bixbyite indium oxide, C–C defect pair (C_{O}–C_{O}) / DFT-r2SCAN (remark: a level of C_O–C_O may be missing) / E_b for C_{O}^2+ + C_{O}^2+ ⇌ (C_{O}–C_{O})^4+ (positive if bound): 3.20 eV
CaCd2Sb2 (P-3m1) / r2SCAN+rVV10 and r2SCAN / strongest IR peak position: 150 1/cm / maximum IR mode intensity: 857 km/mol / infrared intensity sum: 1428 km/mol / maximum polar-mode LO frequency ω_LO: 194 1/cm
In2Al2NP3 (Pmm2), -3% uniaxial strain along [010] / DFT-HSE06 / computed minimum vertical band gap: 0.839 eV / ΔE vs. the undeformed cell: 8.260 meV/atom / uniaxial stress σ (positive in tension): -4.495 GPa
Ca5Au3 (P63/mcm) / DFT-r2SCAN / Re(ε) at 633 nm: -14 / absorptive part ε_2 of the complex permittivity for 633 nm light: 11
Ca3GeO0.75N0.25 (Pm-3m), randomly mixed alloy / DFT-r2SCAN / E_f: -1.54 eV per atom
CrNi2Rh5 (I4/mmm) / DFT-r2SCAN / perceptual lightness L*: 89 / CIELAB red-green coordinate a*: 0.00 / yellowness (b*): 3 / chroma (C*_ab): 3
Cd4Hg2Se2TeS3 (C2) / Stillinger-Weber (force field) / lowest q = 0 optical phonon frequency ν_opt (minus sign if imaginary): 68.10 1/cm
glassy (PbO)0.318(Bi2O3)0.136(TiO2)0.148(TeO2)0.398 / r2SCAN+rVV10 (remark: a learned potential made the glass) / dens.: 6.879 g/cm3 / Young's modulus E: 40.749 GPa / average cation coordination number: 4.866 / average bond length d_avg: 2.219 angstrom / formation energy per atom (E_form): -1.546 eV per atom